Calculated properties

crystal, symmetry, functional, result
BaSSe₂Zr, P4/mmm, r²SCAN+rVV10, in-plane (ab) electron effective mass 0.18 m_e; electron effective mass along the c axis 0.99 m_e
Cl₆CuK₂V, C2, r²SCAN+U+rVV10, effective electron mass at 10° to the a* axis 1.1 m_e; electron effective mass along [010] 6.6 m_e; conduction-band effective mass at 10° from the c axis 7.4 m_e